{"formula": "ScCrF6", "sg": "Fm-3m, No. 225", "xc": "r²SCAN + SOC", "Cr orbital moment for magnetization along the c axis [Bohr magnetons]": -0.028, "m_orb(Cr) for M ∥ a [Bohr magnetons]": -0.028}
{"formula": "Co3PtN", "sg": "Pm-3m, No. 221", "xc": "r²SCAN + SOC", "m_orb(Co) for M ∥ a [Bohr magnetons]": 0.029, "m_orb(Pt) for M ∥ a [Bohr magnetons]": 0.100, "m_orb(N) for M ∥ a [Bohr magnetons]": 0.003}